Simulation summary

r2SCAN run on ScAsSe (I4/mmm) finished: Sc 3d PDOS at EF (states/eV/Sc atom) = 0.052, As 4s PDOS at EF (states/eV/As atom) = 0.018, As 4p PDOS at EF (states/eV/As atom) = 0.14, Se 4p PDOS at EF (states/eV/Se atom) = 0.086
r2SCAN run on La2Ni4Ge3Sb (P4mm) finished: Sb 5p PDOS at EF (states/eV/Sb atom) = 0.25
r2SCAN run on IrCa₄ (I4₁/amd, tetragonal) finished: Ca 3d PDOS at EF (states/eV/Ca atom) = 0.36, Ir 5d PDOS at EF (states/eV/Ir atom) = 0.19
r2SCAN run on Sn₂InCa₂ (P4/mbm, tetragonal) finished: Ca 3d PDOS at EF (states/eV/Ca atom) = 0.36, In 5s PDOS at EF (states/eV/In atom) = 0.16, In 5p PDOS at EF (states/eV/In atom) = 0.34, Sn 5s PDOS at EF (states/eV/Sn atom) = 0.048, Sn 5p PDOS at EF (states/eV/Sn atom) = 0.38
r2SCAN run on Ag₁₂Sr (I4/mmm, tetragonal) finished: Sr 4d PDOS at EF (states/eV/Sr atom) = 0.49, Ag 4d PDOS at EF (states/eV/Ag atom) = 0.039
r2SCAN run on Ni₄FeY (Cmmm, orthorhombic) finished: Y 4d PDOS at EF (states/eV/Y atom) = 0.32, Fe 3d PDOS at EF (states/eV/Fe atom) = 0.60, Ni 3d PDOS at EF (states/eV/Ni atom) = 0.36
r2SCAN run on SnV₂Zr₂Si (P4mm, tetragonal) finished: Zr 4d PDOS at EF (states/eV/Zr atom) = 0.53, V 3d PDOS at EF (states/eV/V atom) = 0.65, Sn 5s PDOS at EF (states/eV/Sn atom) = 0.005, Sn 5p PDOS at EF (states/eV/Sn atom) = 0.12, Si 3p PDOS at EF (states/eV/Si atom) = 0.078
r2SCAN run on ZrNiAg (P4/nmm) finished: Zr 4d PDOS at EF (states/eV/Zr atom) = 0.49, Ni 3d PDOS at EF (states/eV/Ni atom) = 0.23, Ag 4d PDOS at EF (states/eV/Ag atom) = 0.023
r2SCAN run on Sr2Pt4Si2As (I-4m2) finished: Sr 4d PDOS at EF (states/eV/Sr atom) = 0.16, Pt 5d PDOS at EF (states/eV/Pt atom) = 0.32, Si 3p PDOS at EF (states/eV/Si atom) = 0.36, As 4s PDOS at EF (states/eV/As atom) = 0.011, As 4p PDOS at EF (states/eV/As atom) = 0.33
r2SCAN run on Ca2AgAu4Si3 (P-4m2) finished: Ca 3d PDOS at EF (states/eV/Ca atom) = 0.29, Ag 4d PDOS at EF (states/eV/Ag atom) = 0.062, Au 5d PDOS at EF (states/eV/Au atom) = 0.12, Si 3p PDOS at EF (states/eV/Si atom) = 0.51
r2SCAN run on NbHfSi (P4/nmm, tetragonal) finished: Hf 5d PDOS at EF (states/eV/Hf atom) = 0.52, Nb 4d PDOS at EF (states/eV/Nb atom) = 0.52, Si 3p PDOS at EF (states/eV/Si atom) = 0.097
r2SCAN run on Pd₄GeAs (Pnma, orthorhombic) finished: Pd 4d PDOS at EF (states/eV/Pd atom) = 0.23, Ge 4s PDOS at EF (states/eV/Ge atom) = 0.048, Ge 4p PDOS at EF (states/eV/Ge atom) = 0.25, As 4s PDOS at EF (states/eV/As atom) = 0.11, As 4p PDOS at EF (states/eV/As atom) = 0.47
r2SCAN+rVV10 run on Bi₂Zr₃ (Pnma, orthorhombic) finished: Zr 4d PDOS at EF (states/eV/Zr atom) = 0.78, Bi 6s PDOS at EF (states/eV/Bi atom) = 0.009, Bi 6p PDOS at EF (states/eV/Bi atom) = 0.086
r2SCAN run on TaNbMn4 (P-3m1) finished: Ta 5d PDOS at EF (states/eV/Ta atom) = 0.93, Nb 4d PDOS at EF (states/eV/Nb atom) = 0.97, Mn 3d PDOS at EF (states/eV/Mn atom) = 0.52
r2SCAN+rVV10 run on Ag₂PTeSe₄ (P1, triclinic) finished: Ag 4d PDOS at EF (states/eV/Ag atom) = 0.024, P 3p PDOS at EF (states/eV/P atom) = 0.026, Te 5s PDOS at EF (states/eV/Te atom) = 0.006, Te 5p PDOS at EF (states/eV/Te atom) = 0.30, Se 4p PDOS at EF (states/eV/Se atom) = 0.11
r2SCAN run on AlPd₄Mn (C2/m, monoclinic) finished: Mn 3d PDOS at EF (states/eV/Mn atom) = 0.19, Pd 4d PDOS at EF (states/eV/Pd atom) = 0.20, Al 3p PDOS at EF (states/eV/Al atom) = 0.33
r2SCAN run on Ru₄MoHf₅ (P4/mmm, tetragonal) finished: Hf 5d PDOS at EF (states/eV/Hf atom) = 0.25, Mo 4d PDOS at EF (states/eV/Mo atom) = 1.40, Ru 4d PDOS at EF (states/eV/Ru atom) = 0.20
r2SCAN run on Al₂Cu₂PdCoHf₂ (P4̄m2, tetragonal) finished: Hf 5d PDOS at EF (states/eV/Hf atom) = 0.58, Co 3d PDOS at EF (states/eV/Co atom) = 0.36, Pd 4d PDOS at EF (states/eV/Pd atom) = 0.12, Cu 3d PDOS at EF (states/eV/Cu atom) = 0.14, Al 3p PDOS at EF (states/eV/Al atom) = 0.23
r2SCAN run on CoHfGe₂ (P4/nmm, tetragonal) finished: Hf 5d PDOS at EF (states/eV/Hf atom) = 0.43, Co 3d PDOS at EF (states/eV/Co atom) = 0.62, Ge 4s PDOS at EF (states/eV/Ge atom) = 0.037, Ge 4p PDOS at EF (states/eV/Ge atom) = 0.20
r2SCAN run on SnAl₁₁Mg₁₇ (Cm, monoclinic) finished: Al 3p PDOS at EF (states/eV/Al atom) = 0.30, Sn 5s PDOS at EF (states/eV/Sn atom) = 0.084, Sn 5p PDOS at EF (states/eV/Sn atom) = 0.28
r2SCAN run on GaCu₃Sr₂ (Fmmm, orthorhombic) finished: Sr 4d PDOS at EF (states/eV/Sr atom) = 0.53, Cu 3d PDOS at EF (states/eV/Cu atom) = 0.10, Ga 4s PDOS at EF (states/eV/Ga atom) = 0.052, Ga 4p PDOS at EF (states/eV/Ga atom) = 1.34
r2SCAN run on CoLaBN (P4/nmm, tetragonal) finished: La 5d PDOS at EF (states/eV/La atom) = 0.19, La 4f PDOS at EF (states/eV/La atom) = 0.029, Co 3d PDOS at EF (states/eV/Co atom) = 0.30, B 2p PDOS at EF (states/eV/B atom) = 0.15, N 2p PDOS at EF (states/eV/N atom) = 0.048
r2SCAN run on Mg3Ir4Sn (Pmmm) finished: Ir 5d PDOS at EF (states/eV/Ir atom) = 0.34, Sn 5s PDOS at EF (states/eV/Sn atom) = 0.023, Sn 5p PDOS at EF (states/eV/Sn atom) = 0.15
r2SCAN run on Y₆SiS₅ (C2/m, monoclinic) finished: Y 4d PDOS at EF (states/eV/Y atom) = 0.57, Si 3p PDOS at EF (states/eV/Si atom) = 0.11, S 3p PDOS at EF (states/eV/S atom) = 0.065
r2SCAN run on GaZn₂Au₂Sc (P3̄m1, trigonal) finished: Sc 3d PDOS at EF (states/eV/Sc atom) = 0.89, Au 5d PDOS at EF (states/eV/Au atom) = 0.069, Zn 3d PDOS at EF (states/eV/Zn atom) = 0.007, Ga 4s PDOS at EF (states/eV/Ga atom) = 0.054, Ga 4p PDOS at EF (states/eV/Ga atom) = 0.28
r2SCAN run on NiCuS₂ (I4̄2d, tetragonal) finished: Cu 3d PDOS at EF (states/eV/Cu atom) = 0.32, Ni 3d PDOS at EF (states/eV/Ni atom) = 1.03, S 3p PDOS at EF (states/eV/S atom) = 0.50
r2SCAN run on Al₄IrYGe₂ (R3̄m, rhombohedral) finished: Y 4d PDOS at EF (states/eV/Y atom) = 0.16, Ir 5d PDOS at EF (states/eV/Ir atom) = 0.25, Al 3p PDOS at EF (states/eV/Al atom) = 0.22, Ge 4s PDOS at EF (states/eV/Ge atom) = 0.008, Ge 4p PDOS at EF (states/eV/Ge atom) = 0.19
r2SCAN run on AlPt₂Ca (P6₃/mmc, hexagonal) finished: Ca 3d PDOS at EF (states/eV/Ca atom) = 0.23, Pt 5d PDOS at EF (states/eV/Pt atom) = 0.17, Al 3p PDOS at EF (states/eV/Al atom) = 0.37
r2SCAN run on Ag2AuZn (P4/mmm) finished: Ag 4d PDOS at EF (states/eV/Ag atom) = 0.049, Au 5d PDOS at EF (states/eV/Au atom) = 0.075, Zn 3d PDOS at EF (states/eV/Zn atom) = 0.004
r2SCAN run on MoVTa₂ (P4/mmm, tetragonal) finished: Ta 5d PDOS at EF (states/eV/Ta atom) = 0.76, V 3d PDOS at EF (states/eV/V atom) = 1.28, Mo 4d PDOS at EF (states/eV/Mo atom) = 0.56
r2SCAN run on Bi₄Pt₃Rh (P2/m, monoclinic) finished: Rh 4d PDOS at EF (states/eV/Rh atom) = 0.57, Pt 5d PDOS at EF (states/eV/Pt atom) = 0.30, Bi 6s PDOS at EF (states/eV/Bi atom) = 0.055, Bi 6p PDOS at EF (states/eV/Bi atom) = 0.39
r2SCAN run on Mo₂V₃Nb (P4/mmm, tetragonal) finished: Nb 4d PDOS at EF (states/eV/Nb atom) = 0.97, V 3d PDOS at EF (states/eV/V atom) = 1.15, Mo 4d PDOS at EF (states/eV/Mo atom) = 0.62